Simulation summary

Compound; Space group; Method; Result
C4 Hf1 Nb1 Ta2; Pmm2; LDA; volume of the unit cell (8 atoms) 88.15 Å³
sodium antimonide; Immm; PBEsol; "volume of the conventional unit cell (8 atoms) 205.6 Å³; volume per atom 25.70 Å³"
Cu5 In3 O4; C2; r²SCAN; volume of the conventional unit cell (24 atoms) 397.3 Å³
lithium borohydride; P3m1; PBE; "unit cell volume 78.12 Å³; number of formula units Z 1"
Ca1 Ga1 Mg5 Sn1; C2/c; r²SCAN+D3(BJ)-ATM; "cell volume 765.9 Å³; number of formula units Z 4"
Al1 Co1 Zn1 Zr1; F-43m; PET-OMat-S (machine-learned potential); cell volume V (16 atoms) 240.4 Å³
titanium monoboride; P2_1/m; HSE06; unit cell volume (4 atoms) 41.75 Å³
RbLiAg2Se2; C2/m; r²SCAN; "unit cell volume 379.6 Å³; number of atoms in the cell 12; volume per atom 31.63 Å³"